We ran vdW-DF on SnBrI (space group C2/m) and found that its volume of the unit cell is 482.4 Å³ and its number of formula units Z is 4. When CsO3Cl (space group Pnma) is calculated with PET-OMat-S (machine-learned potential), the volume of the unit cell is 486.6 Å³ and the number of formula units Z is 4. We ran r2SCAN+U on OsFeSr₂O₆ (space group P4/m) and found that its volume of the unit cell is 122.4 Å³, its number of formula units Z is 1 and its volume per atom is 12.24 Å³. When weberite-type TaY₃O₇ (space group C222₁) is calculated with DFT (r2SCAN), the volume of the unit cell is 585.2 Å³, the number of formula units Z is 4 and the volume per atom is 13.30 Å³.